Computed values

We ran PET-OMat-S (machine-learned potential) on V2Pd8NiRu (No. 12) ([010] axis strained uniaxially by +2.4%) and found that its lowest optical phonon at the zone centre (negative if imaginary) is -65.06 cm⁻¹.

When a bilayer with SnSe on top of BiTeI is calculated with r²SCAN+rVV10 (remark: unreliable, as it has next to no gap), the binding energy is 14.94 meV/Å² and the spacing is 3.489 Å.